Computed values

[r²SCAN] tetragonal Nb-V-In compound NbV2In (P4/mmm): density of states at the Fermi energy = 0.44 per eV per atom
[r²SCAN] orthorhombic Rh-Ir compound Rh7Ir5 (Cmmm): density of states at the Fermi energy = 1.10 per eV per atom
[r²SCAN+rVV10] La3PtNTe (P21/m): density of states at the Fermi energy = 0.28 per eV per atom
[r²SCAN+rVV10] monoclinic K3Pb2NpSe6 (potassium lead neptunium selenide) (C2/m): density of states at the Fermi energy = 0.31 per eV per atom